DFT results

* ZrGa2-type Al2Ti: DFT (r2SCAN) ωp 3.44 eV, root-mean-square Fermi velocity 4.44 ×10⁵ m/s, product of electrical resistivity ρ and carrier mean free path λ 19.9 ×10⁻¹⁶ Ω m², minimum plasma frequency 2.92 eV, highest plasma frequency ωp in any direction 3.97 eV, ρ × λ (best axis) 15.7 ×10⁻¹⁶ Ω m²
* AlCo8Ta3 in P3m1, #156: DFT (r2SCAN) ωp 2.20 eV, root-mean-square Fermi velocity 1.47 ×10⁵ m/s, product of electrical resistivity ρ and carrier mean free path λ 16.0 ×10⁻¹⁶ Ω m², minimum plasma frequency 2.15 eV, highest plasma frequency ωp in any direction 2.22 eV, ρ × λ (best axis) 15.8 ×10⁻¹⁶ Ω m²
* RhTa5W4 in P4/mmm, #123: DFT (r2SCAN) ωp 5.03 eV, root-mean-square Fermi velocity 5.56 ×10⁵ m/s, product of electrical resistivity ρ and carrier mean free path λ 12.0 ×10⁻¹⁶ Ω m², minimum plasma frequency 4.21 eV, highest plasma frequency ωp in any direction 5.40 eV, ρ × λ (best axis) 10.4 ×10⁻¹⁶ Ω m²
* Cu2InRhSc4 in R-3m, #166: DFT (r2SCAN) ωp 3.98 eV, root-mean-square Fermi velocity 4.32 ×10⁵ m/s, product of electrical resistivity ρ and carrier mean free path λ 13.9 ×10⁻¹⁶ Ω m², minimum plasma frequency 3.68 eV, highest plasma frequency ωp in any direction 4.13 eV, ρ × λ (best axis) 13.0 ×10⁻¹⁶ Ω m²
* LaAg6Zn2 in P4/mmm: DFT (r2SCAN) ωp 4.77 eV, root-mean-square Fermi velocity 6.28 ×10⁵ m/s, product of electrical resistivity ρ and carrier mean free path λ 14.7 ×10⁻¹⁶ Ω m², minimum plasma frequency 4.44 eV, highest plasma frequency ωp in any direction 4.93 eV, ρ × λ (best axis) 13.4 ×10⁻¹⁶ Ω m²
* In4Ni15Zr in P4/mmm, #123: DFT (r2SCAN) ωp 2.94 eV, root-mean-square Fermi velocity 2.47 ×10⁵ m/s, product of electrical resistivity ρ and carrier mean free path λ 18.0 ×10⁻¹⁶ Ω m², minimum plasma frequency 2.04 eV, highest plasma frequency ωp in any direction 3.29 eV, ρ × λ (best axis) 14.3 ×10⁻¹⁶ Ω m²
* CrPt6V in P-6m2, #187: DFT (r2SCAN) ωp 3.27 eV, root-mean-square Fermi velocity 2.11 ×10⁵ m/s, product of electrical resistivity ρ and carrier mean free path λ 11.2 ×10⁻¹⁶ Ω m², minimum plasma frequency 2.37 eV, highest plasma frequency ωp in any direction 3.63 eV, ρ × λ (best axis) 9.51 ×10⁻¹⁶ Ω m²
* AlMgPdSc in F-43m, #216: DFT (r2SCAN) ωp 1.95 eV, root-mean-square Fermi velocity 3.25 ×10⁵ m/s, product of electrical resistivity ρ and carrier mean free path λ 43.9 ×10⁻¹⁶ Ω m²
* rutile-type chromium dioxide: r2SCAN+U ωp 2.06 eV, root-mean-square Fermi velocity 3.33 ×10⁵ m/s, product of electrical resistivity ρ and carrier mean free path λ 39.4 ×10⁻¹⁶ Ω m², minimum plasma frequency 1.82 eV, highest plasma frequency ωp in any direction 2.17 eV, ρ × λ (best axis) 36.1 ×10⁻¹⁶ Ω m²; vs measured: CrO2 (rutile, P42/mnm): plasma energy 2 eV (film, approximate, decoupled (unscreened) plasma energy, optical reflectivity)
* Y2Zr5Ir3 in Cmc21: DFT (r2SCAN) ωp 1.93 eV, root-mean-square Fermi velocity 1.80 ×10⁵ m/s, product of electrical resistivity ρ and carrier mean free path λ 25.5 ×10⁻¹⁶ Ω m², minimum plasma frequency 1.30 eV, highest plasma frequency ωp in any direction 2.62 eV, ρ × λ (best axis) 14.9 ×10⁻¹⁶ Ω m²
* PaS3Y in Pnma, #62: DFT (r2SCAN) ωp 0.73 eV, root-mean-square Fermi velocity 1.12 ×10⁵ m/s, product of electrical resistivity ρ and carrier mean free path λ 123 ×10⁻¹⁶ Ω m², minimum plasma frequency 0.58 eV, highest plasma frequency ωp in any direction 0.80 eV, ρ × λ (best axis) 100 ×10⁻¹⁶ Ω m²
* Cu7Ag in Cmmm: DFT (r2SCAN) ωp 8.57 eV, root-mean-square Fermi velocity 11.0 ×10⁵ m/s, product of electrical resistivity ρ and carrier mean free path λ 7.53 ×10⁻¹⁶ Ω m², minimum plasma frequency 8.35 eV, highest plasma frequency ωp in any direction 8.88 eV, ρ × λ (best axis) 6.79 ×10⁻¹⁶ Ω m²